Simulation summary

Calculations on an Al$_{0.25}$In$_{0.75}$As/InSb$_{0.25}$As$_{0.75}$ heterostructure, strained to AlSb (001) with HSE06+SOC yield a conduction band offset of InSb0.25As0.75 with respect to Al0.25In0.75As of -0.240 eV, a valence band offset of Al0.25In0.75As with respect to InSb0.25As0.75 of -0.228 eV, a calculated bandgap of Al0.25In0.75As of 0.524 eV and a calculated bandgap of InSb0.25As0.75 of 0.056 eV.
Calculations on a Cd$_{0.875}$Zn$_{0.125}$Te/Zn$_{0.25}$Cd$_{0.4375}$Mg$_{0.3125}$Te heterostructure, strained to Zn$_{0.25}$Cd$_{0.75}$Te (001) with HSE06+SOC yield a conduction band offset of Zn0.25Cd0.4375Mg0.3125Te with respect to Cd0.875Zn0.125Te of 0.314 eV, a valence band offset of Cd0.875Zn0.125Te with respect to Zn0.25Cd0.4375Mg0.3125Te of 0.223 eV, a calculated bandgap of Cd0.875Zn0.125Te of 1.30 eV and a calculated bandgap of Zn$_{0.25}$Cd$_{0.4375}$Mg$_{0.3125}$Te of 1.84 eV.
Calculations on In0.25Al0.3125Ga0.4375P/In0.4375Ga0.5625As on GaAs(001) with HSE06+SOC yield a conduction band offset of In$_{0.4375}$Ga$_{0.5625}$As with respect to In$_{0.25}$Al$_{0.3125}$Ga$_{0.4375}$P of -0.493 eV, a valence band offset of In$_{0.25}$Al$_{0.3125}$Ga$_{0.4375}$P with respect to In$_{0.4375}$Ga$_{0.5625}$As of -0.706 eV, a calculated bandgap of In$_{0.25}$Al$_{0.3125}$Ga$_{0.4375}$P of 1.984 eV and a calculated bandgap of In$_{0.4375}$Ga$_{0.5625}$As of 0.784 eV.
With HSE06+SOC, we obtain for a GaSb$_{0.5}$As$_{0.5}$/Al$_{0.875}$Ga$_{0.125}$As$_{0.25}$Sb$_{0.75}$ heterostructure, strained to AlAs$_{0.4375}$Sb$_{0.5625}$ (001) a conduction band offset of Al0.875Ga0.125As0.25Sb0.75 with respect to GaSb0.5As0.5 of 0.538 eV, a valence band offset of GaSb0.5As0.5 with respect to Al0.875Ga0.125As0.25Sb0.75 of 0.205 eV, a calculated bandgap of GaSb0.5As0.5 of 0.622 eV and a calculated bandgap of Al$_{0.875}$Ga$_{0.125}$As$_{0.25}$Sb$_{0.75}$ of 1.37 eV.
Calculations on a β-Al0.75In0.5Ga0.75O3/β-Ga1.75Al0.25O3 heterostructure, strained to β-Ga1.75Al0.25O3 (010) with a dielectric-dependent hybrid+SOC yield a conduction band offset of β-Ga1.75Al0.25O3 with respect to β-Al0.75In0.5Ga0.75O3 of 0.308 eV, a calculated bandgap of β-Al$_{0.75}$In$_{0.5}$Ga$_{0.75}$O$_3$ of 4.952 eV and a calculated bandgap of β-Ga1.75Al0.25O3 of 5.310 eV.
With HSE06+SOC, we obtain for a Ge/Ga$_{0.25}$Al$_{0.75}$As heterostructure, strained to GaAs$_{0.5}$P$_{0.5}$ (110) (remark: this method failed a lab check: barrier for electrons) a conduction band offset of Ga0.25Al0.75As with respect to Ge of 0.000 eV.
Calculations on In0.5625Ga0.4375As0.75Sb0.25/AlAs0.0625Sb0.9375 on InAs(001) with HSE06+SOC yield a conduction band offset of AlAs$_{0.0625}$Sb$_{0.9375}$ with respect to In$_{0.5625}$Ga$_{0.4375}$As$_{0.75}$Sb$_{0.25}$ of 1.160 eV, a valence band offset of In$_{0.5625}$Ga$_{0.4375}$As$_{0.75}$Sb$_{0.25}$ with respect to AlAs$_{0.0625}$Sb$_{0.9375}$ of 0.110 eV, a calculated bandgap of In$_{0.5625}$Ga$_{0.4375}$As$_{0.75}$Sb$_{0.25}$ of 0.194 eV and a calculated bandgap of AlAs$_{0.0625}$Sb$_{0.9375}$ of 1.465 eV.
With HSE06+SOC, we obtain for In0.6875Al0.3125As/In0.125Ga0.875As0.3125Sb0.6875 on InP(001) a conduction band offset of In$_{0.125}$Ga$_{0.875}$As$_{0.3125}$Sb$_{0.6875}$ with respect to In$_{0.6875}$Al$_{0.3125}$As of 0.262 eV, a valence band offset of In$_{0.6875}$Al$_{0.3125}$As with respect to In$_{0.125}$Ga$_{0.875}$As$_{0.3125}$Sb$_{0.6875}$ of -0.767 eV, a calculated bandgap of In$_{0.6875}$Al$_{0.3125}$As of 1.003 eV and a calculated bandgap of In$_{0.125}$Ga$_{0.875}$As$_{0.3125}$Sb$_{0.6875}$ of 0.498 eV.
Calculations on GaN/In0.25Al0.375Ga0.375N on GaN(10−10) with HSE06+SOC yield a conduction band offset of In$_{0.25}$Al$_{0.375}$Ga$_{0.375}$N with respect to GaN of -0.256 eV, a calculated bandgap of GaN of 3.22 eV and a calculated bandgap of In$_{0.25}$Al$_{0.375}$Ga$_{0.375}$N of 2.95 eV.
With HSE06+SOC, we obtain for an InAs/InP$_{0.875}$As$_{0.125}$ heterostructure, strained to GaSb (110) a conduction band offset of InP0.875As0.125 with respect to InAs of 0.218 eV, a valence band offset of InAs with respect to InP0.875As0.125 of 0.230 eV, a calculated bandgap of InAs of 0.253 eV and a calculated bandgap of InP0.875As0.125 of 0.701 eV.
With HSE06+SOC, we obtain for an In$_{0.75}$Al$_{0.125}$Ga$_{0.125}$As/Al$_{0.125}$In$_{0.875}$As heterostructure, strained to In$_{0.625}$Al$_{0.375}$As (001) a conduction band offset of Al0.125In0.875As with respect to In0.75Al0.125Ga0.125As of -0.00690 eV, a valence band offset of In0.75Al0.125Ga0.125As with respect to Al0.125In0.875As of -0.0375 eV, a calculated bandgap of In$_{0.75}$Al$_{0.125}$Ga$_{0.125}$As of 0.637 eV and a calculated bandgap of Al0.125In0.875As of 0.592 eV.
Calculations on a ZnTe/Ga$_{0.3125}$Al$_{0.6875}$Sb heterostructure, strained to GaSb (110) with HSE06+SOC (remark: this method failed a lab check: barrier for electrons) yield a conduction band offset of Ga0.3125Al0.6875Sb with respect to ZnTe of -0.065 eV.